| Formula | Symmetry | System | Theory | Remark | Result | lab value |
|---|---|---|---|---|---|---|
| Cu3 Ir1 | Pm-3m, cubic | - | hybrid DFT (HSE06) | - | lowest zone-center optical phonon frequency (negative if imaginary) 151.3 cm^-1 | - |
| As2 Ba1 Cu1 Sr1 | Cmc21, orthorhombic | - | DFT (r2SCAN) | doubtful: it relaxed to a cell whose proportions differ from the given one's by over 8% | lowest zone-center optical phonon frequency (negative if imaginary) 43.13 cm^-1 | - |
| tetragonal BaO2 | I4/mmm | +1.5% uniaxial strain along [001], other dimensions held | DFT (PBEsol) | - | lowest zone-center optical phonon frequency (negative if imaginary) 148.9 cm^-1; average high-frequency dielectric constant 3.640; long-wavelength refractive index n∞ averaged over polarisation directions 1.908; optical birefringence (extraordinary minus ordinary) 0.041 | unstrained BaO2 (I4/mmm): refractive index 1.775 (at 589 nm, middle principal value) |
| hexagonal InGaO3 | P63/mmc | +0.75% shear strain between [0001] and [11-20] | DFT (r2SCAN) | - | lowest zone-center optical phonon frequency (negative if imaginary) 86.75 cm^-1; average high-frequency dielectric constant 4.094; long-wavelength refractive index n∞ averaged over polarisation directions 2.023 | - |
| VInO3 | R-3 | - | DFT (r2SCAN) | - | lowest zone-center optical phonon frequency (negative if imaginary) 139.1 cm^-1 | - |
| Ag1 Rb1 Se1 | P63/mmc, hexagonal | - | PET-MAD-S 1.6 (machine-learned potential) | - | lowest zone-center optical phonon frequency (negative if imaginary) 43.08 cm^-1 | - |
| Ir2 V1 Zn1 | P4/mmm, tetragonal | - | DFT (r2SCAN) | - | lowest zone-center optical phonon frequency (negative if imaginary) 85.35 cm^-1 | - |
| ordered In0.8Al0.2P0.2As0.8 | Imm2, orthorhombic | - | DFT (PBEsol) | - | lowest zone-center optical phonon frequency (negative if imaginary) 43.16 cm^-1 | - |